At the r2SCAN level, tetragonal Ga4 Mg4 Sr1 in P4_2/nmc shows a real part of the dielectric constant at a wavelength of 633 nm of -6.4 and a dielectric loss factor ε″ at 633 nm wavelength of 36.

At the r2SCAN level, orthorhombic Co2 Cu1 La4 in Cmcm shows a real part of the dielectric constant at a wavelength of 633 nm of -7.2 and a dielectric loss factor ε″ at 633 nm wavelength of 24.

At the r2SCAN level, cubic Dy4 Fe1 Ga12 in Im-3m shows a real part of the dielectric constant at a wavelength of 633 nm of -4.2 and a dielectric loss factor ε″ at 633 nm wavelength of 27.

According to r2SCAN, Ca2Ni3PtAs4 in P-4m2 has a real part of the dielectric constant at a wavelength of 633 nm of -6.6 and a dielectric loss factor ε″ at 633 nm wavelength of 11.

At the r2SCAN level, tetragonal Ag1 Cl2 F2 Rb2 in I4/mmm shows a real part of the dielectric constant at a wavelength of 633 nm of 2.7 and a dielectric loss factor ε″ at 633 nm wavelength of 1.0.

At the r2SCAN level, orthorhombic Ge3 Sr2 in Cmcm shows a real part of the dielectric constant at a wavelength of 633 nm of -1.1 and a dielectric loss factor ε″ at 633 nm wavelength of 12.

At the r2SCAN level, hexagonal Ge1 Sb2 Ti6 in P-62m shows a real part of the dielectric constant at a wavelength of 633 nm of -3.9 and a dielectric loss factor ε″ at 633 nm wavelength of 15.

At the r2SCAN level, ZrAu4 in I4/m shows a real part of the dielectric constant at a wavelength of 633 nm of -1.3 and a dielectric loss factor ε″ at 633 nm wavelength of 22.